First-principles data

crystal & symmetry & case & theory & remark & midgap formation energy [eV] \\
\hline
BeSe$_{2}$Zn & I$\bar{4}$2d & Li$_{Be}$ center, in the growth regime where the defect forms most readily & r2SCAN with HSE06 band edges & further charges may be stable & -0.27 \\
Al$_{2}$CaTe$_{4}$ & P4/nbm & Li$_{Ca}$ center, in the growth regime where the defect forms most readily & r2SCAN+rVV10 with HSE06 band edges & - & 0.35 \\
stannite Cu2HgSnTe4 & - & F incorporated on the Te sublattice (F_{Te}), in the growth that favours it most & r2SCAN+rVV10 with HSE06 band edges & further charges may be stable & 1.64 \\
AgBaTe$_{3}$Y & Cmcm & Mg$_{Y}$ center, in the growth regime where the defect forms most readily & r2SCAN+rVV10 with HSE06 band edges & - & 0.12 \\
IrAs3 & Im-3 & C on As's site, in the growth that favours it most & r2SCAN with HSE06 band edges & - & 3.19 \\
Cu2InAlTe4 & I-4 & Si on Al's site, in the growth that favours it most & r2SCAN+rVV10 with HSE06 band edges & - & 0.85 \\
As$_{26}$Ga$_{27}$N & P1 & As$_{Ga}$ center, 1a site (0.26, 0.52, 0.93), most favorable growth conditions for the defect & r2SCAN with HSE06 band edges & further charges may be stable & 2.64 \\
Ga$_{4}$O$_{15}$Sr$_{6}$Y$_{2}$ & C2 & Li$_{Sr}$ center, 2a site (0, 0, 0), most favorable growth conditions for the defect & r2SCAN with HSE06 band edges & further charges may be stable & 0.53 \\
SeTe$_{2}$ & P6$_{3}$mc & Br$_{Se}$ center, in the growth regime where the defect forms most readily & r2SCAN+rVV10 with HSE06 band edges & - & 0.46 \\
Hg2CdSe3 & Cc & Hg vacancy, site 4a at 0.0 0.08 0.0, in the growth that favours it most & r2SCAN+rVV10 with HSE06 band edges & further charges may be stable & 1.53 \\
CdMgTe$_{2}$ & P3m1 & F$_{Te}$ center, 1b site at fractional coordinates 1/3, 2/3, 0.12, optimal growth conditions for forming this defect & r2SCAN+rVV10 with HSE06 band edges & - & 1.80 \\
calcium metagermanate & P$\bar{1}$ & Ge$_{Ca}$ center, 2i site at (0.07, 0.43, 0.17), under the growth conditions most favorable for the defect & r2SCAN with HSE06 band edges & further charges may be stable & 0.27 \\
BaAsSe3 & P21/c & N on Se's site, site 4e at 0.13 0.19 0.95, in the growth that favours it most & r2SCAN+rVV10 with HSE06 band edges & - & 3.40 \\
Cd$_{2}$MgSe$_{4}$Zn & I$\bar{4}$ & Cd$_{Zn}$ center, in the growth regime where the defect forms most readily & r2SCAN+rVV10 with HSE06 band edges & - & 0.04 \\
CuInSiS4 & I-4 & P on Si's site, in the growth that favours it most & r2SCAN with HSE06 band edges & further charges may be stable & 0.67 \\
O$_{11}$Ta$_{2}$W$_{2}$ & R$\bar{3}$m & V$_{O}$ center, 18h position, fractional coordinates 0.16, 0.84, 0.08, optimal growth conditions for forming this defect & r2SCAN+rVV10 with HSE06 band edges & further charges may be stable & 0.86 \\
AgF$_{4}$NaZn & Imma & F$_{i}$ center, in the growth regime where the defect forms most readily & r2SCAN with HSE06 band edges & Its formation energy is below zero at every Fermi level, so either the crystal takes up this defect in bulk, or a competing phase that would limit it isn't listed & -0.40 \\
ILi$_{2}$O$_{6}$Sc & R3 & H$_{i}$ center, chemical potentials set by the host's decomposition products & r2SCAN with HSE06 band edges & - & 0.81 \\
SrSn2Cl6·5H2O & C2/c & Sb on Sn's site, in equilibrium with the phases into which the crystal would decompose & r2SCAN+rVV10 with HSE06 band edges & further charges may be stable & 1.01 \\
Ga$_{2}$Se$_{4}$Te & I4/m & Br$_{Se}$ center, in the growth regime where the defect forms most readily & r2SCAN+rVV10 with HSE06 band edges & - & 1.33 \\
GaNO$_{2}$Zn$_{2}$ & Cmc2$_{1}$ & Tm$_{Zn}$ center, chemical potentials set by the host's decomposition products & r2SCAN with HSE06 band edges & further charges may be stable & 0.62 \\
ceria (CeO$_{2}$) & Fm$\bar{3}$m & Ta$_{Ce}$ center, in the growth regime where the defect forms most readily & r2SCAN with HSE06 band edges & further charges may be stable & 0.07 \\
BaZnO2 & P3121 & O vacancy, in the growth that favours it most & r2SCAN with HSE06 band edges & further charges may be stable & 0.90 \\
CdGaAsS & R3m & interstitial H, in the growth that favours it most & r2SCAN with HSE06 band edges & - & 1.49 \\